Simulation summary

crystal, symmetry, theory, remark, result
WFe₄Ni, F-43m, r2SCAN, -, magnetic moment 7.76 μB/formula unit
Zr₅C₃N₂, R-3m, r2SCAN, -, magnetic moment 0.00 μB/formula unit
Ni₉Ga₇, I4/mmm, r2SCAN, -, total magnetic moment 0.00 μB per formula unit
calcite-type chromium orthoborate, -, r2SCAN, other calculations of this phase find no net moment, magnetic moment 3.0 μB per formula unit
BaMnON, Cmcm, r2SCAN, -, magnetic moment 0.00 μB/formula unit
CoGa₂TiO₆, C2/c, r2SCAN+U, -, net moment 0.00 μB per formula unit
TiCr2S6, C2/m, r2SCAN+SOC, another spin order may be lower, total spin moment 4.47 μB/formula unit
Nb₃Mo₂TcAl₂, C2, r2SCAN, -, magnetic moment per formula unit 0.00 μB
CaLaAlGeN₄, I-4, HSE06, -, total magnetic moment 0.00 μB per formula unit
rubidium metaarsenite, I-4, PBEsol, -, magnetic moment 0.00 μB per formula unit
NbNiB3, Cmcm, r2SCAN, the magnetic order is undecided, magnetic moment 0.2 μB/formula unit
AgZn₄S₄Cl, P2₁3, r2SCAN+rVV10, -, magnetic moment per formula unit 0.00 μB
Mn₃MoO₆, R3, r2SCAN+U, the magnetic order is undecided, magnetic moment 5.0 μB per formula unit
CeAg₃Bi₂, P-3m1, PBEsol, another spin order may be lower, total spin moment 0.94 μB per formula unit
LiNi₂O₄, P2/m, r2SCAN, the magnetic order is undecided, net magnetic moment 1.00 μB/formula unit
Ga₅As₃Se₃, Pmm2, r2SCAN, -, net magnetic moment 0.00 μB/formula unit
SrSbO3, P21/c, r2SCAN, -, total magnetic moment per formula unit 0.00 μB
AlZr3Ge2Te3, Pmmn, r2SCAN, -, magnetic moment 0.00 μB per formula unit
Zn7RuO2(O2)7, P1, r2SCAN, -, magnetic moment per formula unit 2.00 μB
Co5InRhNi, Pm, PBEsol, another spin order may be lower, total magnetic moment per formula unit 8.97 μB
K₂La₈O₈Te₅, I4/mmm, r2SCAN, -, net magnetic moment per formula unit 0.00 μB
ThW6S8, R-3, r2SCAN, -, total magnetic moment per formula unit 0.00 μB
KPdF₆, R-3m, r2SCAN, -, magnetic moment 1.00 μB per formula unit
AgCrZrSe₄, P2/m, PBEsol, another spin order may be lower, magnetic moment per formula unit 3.00 μB